DFT results

Within r2SCAN+rVV10, rhombohedral Mn3PS8 (#166) (temperature: 300 K) is found to have a phonon frequency below which 50% of the heat is carried of 85 1/cm and a phonon frequency below which 90% of the heat is carried of 189 1/cm.
Ba2Sr(BO3)2 (R-3m) (at 300 K) was studied in DFT (r2SCAN), where its phonon frequency below which 50% of the heat is carried equals 50 1/cm and its phonon frequency below which 90% of the heat is carried equals 190 1/cm.
Sr2PbZrO6 (P21/c) (at 300 K) was studied in DFT (r2SCAN), where its phonon frequency below which 50% of the heat is carried equals 53 1/cm and its phonon frequency below which 90% of the heat is carried equals 166 1/cm.
monoclinic Cs3VO(CO3)(O2)2 (#8) (temperature: 300 K) was studied in DFT (r2SCAN), where its phonon frequency below which 50% of the heat is carried equals 25 1/cm and its phonon frequency below which 90% of the heat is carried equals 65 1/cm.
half-Heusler TiCoAs (temperature: 300 K) was studied in DFT (r2SCAN), where its phonon frequency below which 50% of the heat is carried equals 135 1/cm and its phonon frequency below which 90% of the heat is carried equals 229 1/cm.
Within DFT (r2SCAN), monoclinic Ca2BiScO6 (#14) (temperature: 300 K) is found to have a phonon frequency below which 50% of the heat is carried of 60 1/cm and a phonon frequency below which 90% of the heat is carried of 208 1/cm.
orthorhombic Sr4CrTaO8 (#65) (temperature: 600 K) was studied in r2SCAN+U, where its phonon frequency below which 50% of the heat is carried equals 66 1/cm and its phonon frequency below which 90% of the heat is carried equals 394 1/cm.
σ-Ta2Al (#136) (temperature: 300 K) was studied in DFT (r2SCAN), where its phonon frequency below which 50% of the heat is carried equals 73 1/cm and its phonon frequency below which 90% of the heat is carried equals 122 1/cm.
Within DFT (r2SCAN), rhombohedral Ag2Cr3SbS8 (#166) (temperature: 300 K) is found to have a phonon frequency below which 50% of the heat is carried of 43 1/cm and a phonon frequency below which 90% of the heat is carried of 151 1/cm.
Within DFT (r2SCAN), cubic La2Pt2O7 (#227) (temperature: 600 K) is found to have a phonon frequency below which 50% of the heat is carried of 49 1/cm and a phonon frequency below which 90% of the heat is carried of 177 1/cm.
Within r2SCAN+U, monoclinic Zn2MnTeO6 (#15) (temperature: 300 K) is found to have a phonon frequency below which 50% of the heat is carried of 51 1/cm and a phonon frequency below which 90% of the heat is carried of 113 1/cm.
Within r2SCAN+U, V2WO6 (P42/mnm) (at 600 K) is found to have a phonon frequency below which 50% of the heat is carried of 78 1/cm and a phonon frequency below which 90% of the heat is carried of 263 1/cm.